Computed values

orthorhombic ordered Na₀.₂Li₀.₈I (space group Cmc2₁) | r2SCAN+rVV10 | unit cell volume 1360 Å³ | number of atoms in the cell 40
trigonal Sn₅Si₇ (space group P3m1) | PET-OMAD-S (machine-learned potential) | unit cell volume 306.2 Å³ | number of formula units Z 1
orthorhombic InAuMnTe₃ (space group Cmcm) | r2SCAN+rVV10 | volume of the unit cell (24 atoms) 632.6 Å³ | volume per atom 26.36 Å³
tetragonal Ga₃AgCa (space group I4̄m2) | HSE06 | unit cell volume (Z = 2) 202.2 Å³
BaAgGa11 (space group C2/m) | r²SCAN | conventional cell volume (26 atoms) 516.1 Å³ | volume per atom 19.85 Å³
tetragonal CuCoHf₂ (space group P4/mmm) | SevenNet-0 (machine-learned potential) | unit cell volume (Z = 1) 64.66 Å³
orthorhombic ScHoO₃ (space group Pnma) | r²SCAN | volume of the unit cell 242.0 Å³ | number of atoms in the cell 20
monoclinic Ru₄HgPb₃O₁₄ (space group C2) | r²SCAN | unit cell volume 556.6 Å³ | number of formula units Z 2 | volume per atom 12.65 Å³